Sc2NiPd in P4/mmm was studied in HSE06, where its lowest zone-center optical phonon frequency (negative if imaginary) equals 108.5 cm^-1.
BeHgS2 in Cm was studied in MACE-MPA-0 (machine-learned potential), where its lowest zone-center optical phonon frequency (negative if imaginary) equals 25.77 cm^-1.
infinite-layer SrCuO2 in P4/mmm (+1.6% equibiaxial strain in (001), other strain components zero) was studied in r2SCAN, where its lowest zone-center optical phonon frequency (negative if imaginary) equals 145.9 cm^-1.
BeHF in I212121 (-1% biaxial strain in the (100) plane) was studied in PBEsol, where its lowest zone-center optical phonon frequency (negative if imaginary) equals 127.5 cm^-1, its average electronic part of the relative permittivity equals 2.183 and its zero-frequency electronic refractive index (directional average) equals 1.478.
ZnCd2Al3Bi3Se3 in Cm was studied in r2SCAN, where its lowest zone-center optical phonon frequency (negative if imaginary) equals 38.36 cm^-1.
SrAgAuGe2 in I-4m2 was studied in r2SCAN, where its lowest zone-center optical phonon frequency (negative if imaginary) equals 41.20 cm^-1.
Within PET-OMat-S (machine-learned potential), ZrNiAuAl in P-3m1 is found to have a lowest zone-center optical phonon frequency (negative if imaginary) of 83.16 cm^-1.
Within r2SCAN, Cu2MgSiO4 in C2/m is found to have a lowest zone-center optical phonon frequency (negative if imaginary) of 115.7 cm^-1, an average electronic part of the relative permittivity of 5.249 and a zero-frequency electronic refractive index (directional average) of 2.291.
Au3TaTe4 in P-43m was studied in PBEsol, where its lowest zone-center optical phonon frequency (negative if imaginary) equals 36.22 cm^-1, its average electronic part of the relative permittivity equals 10.69, its lattice thermal conductivity at 300 K, averaged over x, y and z equals 2.287 W/(m K), its directionally averaged lattice thermal conductivity at 300 K without isotope scattering equals 2.293 W/(m K), its zero-frequency electronic refractive index (directional average) equals 3.270 and its refractive index difference ne − no equals 0.000.
PbRuTeO6 in P312 was studied in HSE06, where its lowest zone-center optical phonon frequency (negative if imaginary) equals 67.80 cm^-1.
NiCuTe in F-43m (-3% equibiaxial strain in (001), other strain components zero) was studied in HISS+SOC, where its lowest zone-center optical phonon frequency (negative if imaginary) equals 137.1 cm^-1.
Mg2Sc2MoWO8 in C2/m (-1.5% [010] uniaxial strain) was studied in HSE06 (remark: not the ground state), where its lowest zone-center optical phonon frequency (negative if imaginary) equals -210.3 cm^-1.